PBEsol gives SbNbO₄ (Cmmm, orthorhombic) a volume of the unit cell (Z = 2) of 159.7 Å³.
vdW-DF-cx predicts that Au₂Y (I4/mmm, tetragonal) has a conventional cell volume of 121.9 Å³ and a number of formula units Z of 2.
r2SCAN predicts that YScVN3 (P3m1) has a unit cell volume of 68.82 Å³ and a number of atoms in the cell of 6.
r2SCAN predicts that Ca₄LiB₃N₆ (Im3̄m, cubic) has a unit-cell volume of 357.3 Å³ and a number of atoms in the cell of 28.
r2SCAN+rVV10 predicts that Mn₃CoTe₄ (P4̄2m, tetragonal) has a volume of the unit cell of 224.5 Å³ and a number of formula units Z of 1.
r2SCAN gives NaCdPO₄ (sodium cadmium phosphate) (I4̄, tetragonal) a volume of the conventional unit cell of 215.6 Å³, a number of atoms in the cell of 14 and a volume per atom of 15.40 Å³.
r2SCAN+rVV10 predicts that Mo₆SrTe₆ (P6̄, hexagonal) has a unit-cell volume (Z = 1) of 340.9 Å³ and a volume per atom of 26.22 Å³.
PBE gives CsAg2VS4 (I-42m) a unit cell volume (Z = 2) of 412.0 Å³.